Calculated properties

CsNa2AuO2 in Pnnm, #58 by r2SCAN -> EFG V_zz (Cs) -10.1 ×10²¹ V/m², η of the EFG at Cs 0.70, Cs NQCC (absolute value) 0.834 MHz, maximum cesium nuclear quadrupole resonance (NQR) frequency 0.169 MHz, EFG V_zz (Na) 2.86 ×10²¹ V/m², η of the EFG at Na 0.24
SrIr3Ga4 in P4/mmm, #123 by r2SCAN -> EFG V_zz (Sr) 8.33 ×10²¹ V/m², η of the EFG at Sr 0.00, Sr NQCC (absolute value) 61.4 MHz, maximum strontium nuclear quadrupole resonance (NQR) frequency 10.2 MHz, EFG V_zz (Ga) -0.89 ×10²¹ V/m², η of the EFG at Ga 0.22
Ag8OF6 in R-3 by r2SCAN -> EFG V_zz (O) 7.62 ×10²¹ V/m², η of the EFG at O 0.00, O NQCC (absolute value) 4.71 MHz, maximum oxygen nuclear quadrupole resonance (NQR) frequency 1.41 MHz, EFG V_zz (F) 6.15 ×10²¹ V/m², η of the EFG at F 0.61
La2OBr3 in C2/m, #12 by r²SCAN+rVV10 -> EFG V_zz (O) -0.99 ×10²¹ V/m², η of the EFG at O 0.64, O NQCC (absolute value) 0.612 MHz, maximum oxygen nuclear quadrupole resonance (NQR) frequency 0.172 MHz
Sc4Ni2Pt in R-3m, #166 by r2SCAN -> EFG V_zz (Ni) -0.16 ×10²¹ V/m², η of the EFG at Ni 0.00, Ni NQCC (absolute value) 0.624 MHz, maximum nickel nuclear quadrupole resonance (NQR) frequency 0.312 MHz
CePd5Al2 in I4/mmm, #139 by r2SCAN -> EFG V_zz (Al) -0.47 ×10²¹ V/m², η of the EFG at Al 0.01, Al NQCC (absolute value) 1.67 MHz, maximum aluminum nuclear quadrupole resonance (NQR) frequency 0.502 MHz
LaNiCu in P-6m2, #187 by r2SCAN -> EFG V_zz (La) -3.32 ×10²¹ V/m², η of the EFG at La 0.00, La NQCC (absolute value) 16.5 MHz, maximum lanthanum nuclear quadrupole resonance (NQR) frequency 3.54 MHz, EFG V_zz (Ni) 3.73 ×10²¹ V/m², η of the EFG at Ni 0.00
K3Sr2UO6 in C2/m, #12 by r²SCAN+U -> EFG V_zz (Sr) 8.24 ×10²¹ V/m², η of the EFG at Sr 0.03, Sr NQCC (absolute value) 60.8 MHz, maximum strontium nuclear quadrupole resonance (NQR) frequency 10.1 MHz
GaGeAsSe in P3m1 by r²SCAN+rVV10 -> EFG V_zz (Ga) -7.03 ×10²¹ V/m², η of the EFG at Ga 0.00, Ga NQCC (absolute value) 29.1 MHz, maximum gallium nuclear quadrupole resonance (NQR) frequency 14.5 MHz, EFG V_zz (Ge) -4.66 ×10²¹ V/m², η of the EFG at Ge 0.00
NaBa4B10O18BrF2 in P2_1/c, #14 by r2SCAN -> EFG V_zz (Na) -1.68 ×10²¹ V/m², η of the EFG at Na 0.36, Na NQCC (absolute value) 4.21 MHz, maximum sodium nuclear quadrupole resonance (NQR) frequency 2.15 MHz, EFG V_zz (Br) -9.07 ×10²¹ V/m², η of the EFG at Br 0.18
Ca2PdAl12 in P4/nbm by r2SCAN -> EFG V_zz (Ca) 0.99 ×10²¹ V/m², η of the EFG at Ca 0.54, Ca NQCC (absolute value) 0.975 MHz, maximum calcium nuclear quadrupole resonance (NQR) frequency 0.203 MHz, EFG V_zz (Pd) 0.49 ×10²¹ V/m², η of the EFG at Pd 0.00
LaRh2B2 in I4/mmm, #139 by r2SCAN -> EFG V_zz (B) 0.71 ×10²¹ V/m², η of the EFG at B 0.00, B NQCC (absolute value) 0.701 MHz, maximum boron nuclear quadrupole resonance (NQR) frequency 0.350 MHz
Co4NiIr4 in I4/mmm, #139 by r2SCAN -> EFG V_zz (Co) 2.48 ×10²¹ V/m², Co NQCC (absolute value) 25.2 MHz, maximum cobalt nuclear quadrupole resonance (NQR) frequency 5.38 MHz, EFG V_zz (Ni) 0.31 ×10²¹ V/m², η of the EFG at Ni 0.00
LiCuZn6 in Pmm2, #25 by r2SCAN -> EFG V_zz (Li) -0.03 ×10²¹ V/m², EFG V_zz (Cu) 0.70 ×10²¹ V/m², η of the EFG at Cu 0.45, Cu NQCC (absolute value) 3.72 MHz, maximum copper nuclear quadrupole resonance (NQR) frequency 1.92 MHz
MgTiNi2 in P4/mmm, #123 by r2SCAN -> EFG V_zz (Mg) -0.87 ×10²¹ V/m², η of the EFG at Mg 0.00, Mg NQCC (absolute value) 4.20 MHz, maximum magnesium nuclear quadrupole resonance (NQR) frequency 1.26 MHz, EFG V_zz (Ti) 1.32 ×10²¹ V/m², η of the EFG at Ti 0.00
KGaI4 in P2_1/c, #14 by r²SCAN+rVV10 -> EFG V_zz (K) -0.34 ×10²¹ V/m², η of the EFG at K 0.35, K NQCC (absolute value) 0.501 MHz, maximum potassium nuclear quadrupole resonance (NQR) frequency 0.256 MHz, EFG V_zz (Ga) -0.78 ×10²¹ V/m², η of the EFG at Ga 0.53
ZnNi4O5 in Immm, #71 by r²SCAN+U -> EFG V_zz (Zn) -0.93 ×10²¹ V/m², η of the EFG at Zn 0.46, Zn NQCC (absolute value) 2.74 MHz, maximum zinc nuclear quadrupole resonance (NQR) frequency 0.791 MHz
Cs2SnSeS2 in C2/m, #12 by r²SCAN+rVV10 -> EFG V_zz (Sn) -14.2 ×10²¹ V/m², η of the EFG at Sn 0.87, EFG V_zz (Se) 39.5 ×10²¹ V/m², η of the EFG at Se 0.06
CuHgPtO4 in Imma by r²SCAN+U -> EFG V_zz (Cu) -13.5 ×10²¹ V/m², η of the EFG at Cu 0.20, Cu NQCC (absolute value) 71.9 MHz, maximum copper nuclear quadrupole resonance (NQR) frequency 36.2 MHz
LaMg2MnN4 in Pmn2_1, #31 by r2SCAN -> EFG V_zz (La) 10.2 ×10²¹ V/m², η of the EFG at La 0.04, La NQCC (absolute value) 50.9 MHz, maximum lanthanum nuclear quadrupole resonance (NQR) frequency 10.9 MHz, EFG V_zz (Mg) -0.96 ×10²¹ V/m², η of the EFG at Mg 0.73
Pb2Ti4O9F2 in C2/m, #12 by r2SCAN -> EFG V_zz (Pb) 9.48 ×10²¹ V/m², η of the EFG at Pb 0.58, EFG V_zz (F) 3.19 ×10²¹ V/m², η of the EFG at F 0.40
CsRbPtF6 in P-31c, #163 by r2SCAN -> EFG V_zz (Cs) 8.21 ×10²¹ V/m², η of the EFG at Cs 0.00, Cs NQCC (absolute value) 0.681 MHz, maximum cesium nuclear quadrupole resonance (NQR) frequency 0.146 MHz, EFG V_zz (Rb) 4.35 ×10²¹ V/m², η of the EFG at Rb 0.00
SrNiP2O7 in P2_1/c, #14 by r²SCAN+U -> EFG V_zz (Sr) 4.06 ×10²¹ V/m², η of the EFG at Sr 0.84, Sr NQCC (absolute value) 29.9 MHz, maximum strontium nuclear quadrupole resonance (NQR) frequency 4.69 MHz, EFG V_zz (Ni) 7.30 ×10²¹ V/m², η of the EFG at Ni 0.53
Au5SnGe in P4/mmm by r2SCAN -> EFG V_zz (Sn) -5.65 ×10²¹ V/m², η of the EFG at Sn 0.00, EFG V_zz (Ge) 6.76 ×10²¹ V/m², η of the EFG at Ge 0.00, Ge NQCC (absolute value) 32.0 MHz, maximum germanium nuclear quadrupole resonance (NQR) frequency 5.34 MHz
Mg14InAl in P4/mmm by r2SCAN -> EFG V_zz (In) 2.66 ×10²¹ V/m², η of the EFG at In 0.00, In NQCC (absolute value) 49.7 MHz, maximum indium nuclear quadrupole resonance (NQR) frequency 8.29 MHz, EFG V_zz (Al) 0.43 ×10²¹ V/m², η of the EFG at Al 0.00
Y3ZrN4 in Cmmm by r2SCAN -> EFG V_zz (Zr) -2.03 ×10²¹ V/m², η of the EFG at Zr 0.58, Zr NQCC (absolute value) 8.62 MHz, maximum zirconium nuclear quadrupole resonance (NQR) frequency 2.45 MHz
Y2Pt4Ga5 in Fmmm, #69 by r2SCAN -> EFG V_zz (Y) 13.2 ×10²¹ V/m², η of the EFG at Y 0.25
HfZr2Ni2Rh2As4 in Pm, #6 by r2SCAN -> EFG V_zz (Hf) -12.0 ×10²¹ V/m², η of the EFG at Hf 0.83, Hf NQCC (absolute value) 975 MHz, maximum hafnium nuclear quadrupole resonance (NQR) frequency 193 MHz
La2MgS4 in Pnma by r²SCAN+rVV10 -> EFG V_zz (Mg) -0.88 ×10²¹ V/m², η of the EFG at Mg 0.49, Mg NQCC (absolute value) 4.22 MHz, maximum magnesium nuclear quadrupole resonance (NQR) frequency 1.21 MHz
La3MgP2N6 in P-3m1, #164 by r2SCAN -> EFG V_zz (N) 3.06 ×10²¹ V/m², η of the EFG at N 0.20, N NQCC (absolute value) 1.51 MHz, maximum nitrogen nuclear quadrupole resonance (NQR) frequency 1.21 MHz
Tl3NpI2Br6 in C2/m by r²SCAN+U -> EFG V_zz (I) 60.4 ×10²¹ V/m², η of the EFG at I 0.12, I NQCC (absolute value) 1004 MHz, maximum iodine nuclear quadrupole resonance (NQR) frequency 300 MHz
Zr3Ru in Immm, #71 by r2SCAN -> EFG V_zz (Ru) -4.75 ×10²¹ V/m², η of the EFG at Ru 0.43, Ru NQCC (absolute value) 52.8 MHz, maximum ruthenium nuclear quadrupole resonance (NQR) frequency 15.3 MHz